With rVV10, we obtain for BiIn2SbTe6 in Pm an average volume per atom of 33.9 Å^3/atom.
With r2SCAN, we obtain for L21 Pd2ZrSn a dNN(Pd–Sn) of 2.85 Å and a dNN(Pd–Zr) of 2.85 Å.
With r2SCAN+rVV10 with HSE06 band edges, we obtain for a La-on-Sr substitution in ordered SrSe0.2S0.8 in C2/m (2a site (0, 0, 0), most favorable growth conditions for the defect) (remark: further charges may be stable) a ΔHf (EF = E_VBM + Eg/2) of -0.91 eV.
Calculations on CaB2O4 (001) grown on Pb2ZrTiO6 (110) [perovskite (100)] with r2SCAN+rVV10 yield an ideal work of separation (W_sep) of 1.09 J m⁻², a minimum distance across the interface d_min of 1.50 Å and an interface dipole potential step ΔV of 0.00186 eV.
Calculations on Zn2Mn(PO4)2 in P2_1/c with r2SCAN + spin-orbit coupling yield an anisotropy constant K of 0.034 MJ/m³ and a magnetic anisotropy ΔE of 0.035 meV per magnetic atom.
Calculations on Ga2SiTe in I-42d with r2SCAN + spin-orbit coupling (remark: The undoped crystal's own electrons and holes change the coefficient by 10 μV/K or more up to 10¹⁸ per cm³ at 900 K, and the second set's often at heavier doping and lower temperature too. Those values hang on the gap, and on giving electrons and holes the same relaxation time. r2SCAN usually makes a gap too narrow. HSE06 gives these bands a gap of 1.28 eV) yield an a-axis electrical conductivity per relaxation time σ/τ of the undoped material at 600 K of 0.00079 ×10¹⁸ per Ω m s, an a-axis electrical conductivity per relaxation time σ/τ of the undoped material at 900 K of 0.037 ×10¹⁸ per Ω m s, a σc/τ (undoped, 600 K) of 0.00054 ×10¹⁸ per Ω m s and a σc/τ (undoped, 900 K) of 0.027 ×10¹⁸ per Ω m s.
With MACE-MPA-0 (machine-learned potential), we obtain for Sr3Bi2 in R-3c a compression modulus of 23 GPa.
Calculations on Sr3TiVO7 in I4mm with r2SCAN+U and PBEsol+U yield a static εr of 70.9.
Calculations on YScBiTe in R3m with r2SCAN+rVV10 yield a calculated SOC-corrected band gap of 0.00 eV.
Calculations on ordered AgGa0.5Al0.5S2 in I-4 with HSE06 yield a calculated direct gap Eg^dir of 2.74 eV and a calculated SOC-corrected band gap of 2.73 eV.
With PBEsol, we obtain for Mg2Sr in Fd-3m a frequency of the lowest Γ-point optical mode (negative values denote imaginary frequencies) of 102.8 cm-1.
Calculations on Sc6Se5 in C2/m with phonons alone in r2SCAN, at 300 K yield an electron mean free path λ at room temperature (r2SCAN) of 2.9 nm.
With r2SCAN, we obtain for Mg2ZrIn4Sn in I4/mmm a DOS at the Fermi level (SOC included) of 0.52 per eV per atom.
With r2SCAN, we obtain for Nb2Ru3Al in P4/mmm a C11 of 340 GPa, a C12 of 199 GPa, a C13 of 178 GPa, a C33 of 378 GPa, a C44 of 93.1 GPa and a C66 of 113 GPa.
With r2SCAN + spin-orbit coupling, we obtain for free carriers (electrons) in Ba2SrCa3Te6 in C2/m a largest ratio of power factor to scattering time at room temperature of 10 ×10¹⁰ W/(m K² s), a largest ratio of power factor to scattering time at 600 K of 28 ×10¹⁰ W/(m K² s) and a largest ratio of power factor to scattering time at 900 K of 47 ×10¹⁰ W/(m K² s).
Calculations on Y4AgIn3 in P4/mmm with r2SCAN yield an unscreened plasma frequency of 3.11 eV, a Fermi velocity vF (rms) of 4.06 ×10⁵ m/s, a ρ0λ product of 23.9 ×10⁻¹⁶ Ω m², a plasma frequency along the direction where it is lowest of 2.80 eV, a plasma frequency along the direction where it is highest of 3.24 eV and a ρλ product along the best axis of 23.6 ×10⁻¹⁶ Ω m².
Calculations on LaBiO3 in R3c with r2SCAN yield a bismuth 6p occupation number per atom of 1.4, a Bi 6p-band center vs. VBM (occupied states) of -3.14 eV, an oxygen 2p occupation number per atom of 4.9 and an O 2p-band center vs. VBM (occupied states) of -1.84 eV.
Calculations on ScCoGa3 in Pm-3m with r2SCAN yield a scandium 3d occupation number per atom of 2.1, a scandium 3d band centre (filled states only, Fermi level at zero) of -2.49 eV, a cobalt 3d occupation number per atom of 7.9, a cobalt 3d band centre (filled states only, Fermi level at zero) of -1.92 eV, a gallium 4s occupation number per atom of 1.1 and a gallium 4s band centre (filled states only, Fermi level at zero) of -7.05 eV.
With r2SCAN, we obtain for LaPtCuGa5 in Imm2 an unscreened free-electron (Drude) plasma energy of 4.53 eV, a minimum Drude plasma frequency over polarization directions of 4.02 eV, a lowest bulk plasmon energy of 13.96 eV, a LSPR quality factor −ε′/ε″ (λ = 633 nm) of 0.12, a solar absorptance of an opaque sample of 36 % and a T_vis of a 10 nm film of 17 %.
Calculations on tetragonal Ta in P4_2/mnm with linear response in r2SCAN yield a r2SCAN electron-phonon coupling strength of 0.65. As measured, Ta (Im-3m) has an electron–phonon coupling constant of 0.69 (empirical, from tunnelling or Tc measurements).
With r2SCAN+rVV10, we obtain for Cs2HgBr4 in P2_1/c an E above hull of 3 meV atom⁻¹, a cohesive energy of 2.61 eV/atom, a ρ_calc of 4.76 g/cc and an E_form (SOC) of -1.436 eV/atom.
With HSE06, we obtain for the (001) surface plane of LiCl in P4_2/mnm (11.8 Å thick film) a calculated lowest direct band-gap energy E_dir of 7.059 eV. In the lab, bulk LiCl (NaCl structure, Fm-3m) shows a band gap of 9.4 eV.
With r2SCAN, we obtain for Sm3Re2O9 in P-1 a C11 of 257 GPa, a C12 of 102 GPa, a C13 of 109 GPa, a C22 of 197 GPa, a C23 of 124 GPa and a C33 of 253 GPa.
Calculations on AgGeSeF in P4/nmm with HSE06 yield a calculated energy gap of 1.67 eV.
With r2SCAN+rVV10, we obtain for Ba2CaWO6 (001) grown on CaS (100) an ideal work of separation (W_sep) of 1.24 J m⁻², a minimum distance across the interface d_min of 2.52 Å and an interface dipole potential step ΔV of -1.22 eV.
With PBEsol, we obtain for KCN5O2 in Cc ((001) biaxial strain, ε = -0.5%) (remark: doubtful) an electron effective mass m* of 5.53 mₑ.
Calculations on Ca2MgAu2 in C2/m with r2SCAN yield an unscreened plasma frequency of 4.06 eV, a Fermi velocity vF (rms) of 5.52 ×10⁵ m/s, a ρ0λ product of 18.2 ×10⁻¹⁶ Ω m², a plasma frequency along the direction where it is lowest of 3.84 eV, a plasma frequency along the direction where it is highest of 4.19 eV and a ρλ product along the best axis of 17.1 ×10⁻¹⁶ Ω m².
With r2SCAN with HSE06's shift, we obtain for amorphous Nb63La37 oxide (remark: a learned potential made the glass) a calculated Tauc band gap of 4.434 eV and a refractive index at 633 nm of 2.133.
Calculations on C13H13NO4 in P-1 with r2SCAN+rVV10 shifted to the HSE06 gap yield a n∞ of 1.78, a clamped-ion dielectric permittivity ε(∞) of 3.18, a refractive index at 589 nm of 1.84, a long-wavelength birefringence of 0.409, a birefringence at a wavelength of 589 nm of 0.464 and a νd of 18.
With r2SCAN+rVV10 with HSE06 band edges, we obtain for an In-on-Cd substitution in ordered Cd0.5Zn0.5Se in I-42d (under the most favorable growth conditions for the defect) a formation energy in the +1 charge state with the Fermi level at the valence band maximum of -1.16 eV and a formation energy in the 0 charge state with the Fermi level at the valence band maximum of 0.72 eV.
Calculations on Ba3ScGa2O8 in C2/m with HSE06 yield a calculated energy gap of 2.28 eV.
Calculations on Au6ZnIn in Fmmm with r2SCAN yield a (ρλ)_max (worst transport axis) of 10.2 ×10⁻¹⁶ Ω m².